DFT results

crystal	symmetry	theory	result
LaTh2Zn9	R-3m	DFT-r2SCAN	volume of the conventional unit cell (hexagonal axes, Z = 3) 685.8 Å³; volume per atom 19.05 Å³
zinc-blende HfC	F-43m	DFT-PBEsol	unit cell volume 124.6 Å³; number of formula units Z 4
Zr2SSeTe2	P3m1	r2SCAN+D3(BJ)	unit cell volume (12 atoms) 328.3 Å³
YSc2GaC	P4/mmm	DFT-r2SCAN	conventional cell volume 97.64 Å³; number of atoms in the cell 5
Ag2HgS2	P21/c	DFT-r2SCAN	volume of the unit cell (Z = 2) 239.4 Å³; volume per atom 23.94 Å³
Ag2SiTe3	Imm2	DFT-PBEsol	conventional cell volume 353.5 Å³; number of atoms in the cell 12
La5V4N10	I4/mmm	DFT-PBE	unit-cell volume (Z = 2) 527.8 Å³
Ba4TeS3	Pm-3m	revPBE	conventional cell volume 299.3 Å³; number of formula units Z 1
Co3RuGeSi3	R3	r2SCAN+rVV10	unit cell volume (hexagonal axes, 24 atoms) 277.1 Å³
Pd3Bi2AlI2	I-4m2	PBE+D3(BJ)	volume of the unit cell (16 atoms) 392.3 Å³
NaLu5S8	C2/m	DFT-r2SCAN	volume of the conventional unit cell (28 atoms) 652.7 Å³; volume per atom 23.31 Å³
Ba2SrSc	F-43m	AM05+SOC	unit cell volume 712.9 Å³; number of atoms in the cell 16
CaZn2Si	R-3m	r2SCAN+SOC	volume of the unit cell (hexagonal axes) 239.3 Å³; number of formula units Z 3
HfTi2B6	R-3m	DFT-PBE	conventional cell volume (hexagonal axes) 245.2 Å³; number of formula units Z 3
Ag15Al16Se24S8Br	P1	r2SCANh	unit cell volume 1524 Å³; number of atoms in the cell 64; volume per atom 23.82 Å³
KI	Fm-3m	DFT-PBEsol	unit cell volume 345.2 Å³; number of atoms in the cell 8